| Formula | Space group | Method | Compression modulus [GPa] |
|---|---|---|---|
| Hf$_{3}$PdAu$_{2}$Al$_{3}$ | P-62m, No. 189 | r2SCAN meta-GGA | 156 |
| CoNiSi$_{4}$ | P4/mmm, No. 123 | r2SCAN meta-GGA | 189 |
| YLi$_{4}$Ag | F-43m, No. 216 | DFT (PBEsol) | 32 |
| CsLiZnTe$_{2}$ | I-4m2, No. 119 | DFT-LDA | 31 |
| W$_{2}$RuNi | P4/mmm, No. 123 | HSE06 hybrid DFT | 315 |
| V4Pd | Fmmm | r2SCAN meta-GGA | 199 |
| Sr$_{3}$Mn$_{2}$O$_{8}$ | R-3m, No. 166 | r²SCAN+U | 91 |
| Ta$_{4}$W$_{3}$ | I4/mmm, No. 139 | MACE-MPA-0 (machine-learned potential) | 279 |